Within PET-OMat-S (machine-learned potential), Ti₂TaC₂N [I4mm] is found to have a conventional cell volume (Z = 2) of 125.0 Å³.
Hf4TaRu5 [P4/mmm] was studied in r2SCAN meta-GGA, where its conventional cell volume equals 166.0 Å³, its number of atoms in the cell equals 10 and its volume per atom equals 16.60 Å³.